At the r2SCAN level, C1 Co6 Mg2 (Fm-3m, No. 225) shows a volume of the unit cell of 405.4 Å³ and a number of formula units Z of 4.
At the r2SCAN level, Ge1 Si3 (P2_1/m, No. 11) shows a volume of the unit cell of 331.3 Å³ and a number of formula units Z of 4.